Calculated properties

[HSE06] SrCeGe2O7 in C2: calculated smallest valence-to-conduction band separation at the same k-point = 4.09 eV, bandgap calculated with spin–orbit coupling (SOC) = 4.00 eV
[r2SCAN+U] triclinic tetravanadium heptoxide (V₄O₇) in P1̄, #2: vibrational free energy at 50 K = 72 meV atom⁻¹, vibrational free energy at 100 K = 71 meV atom⁻¹, vibrational free energy at 200 K = 65 meV atom⁻¹, vibrational free energy at 298 K = 53 meV atom⁻¹, vibrational free energy at 600 K = -21 meV atom⁻¹, vibrational free energy at 1000 K = -174 meV atom⁻¹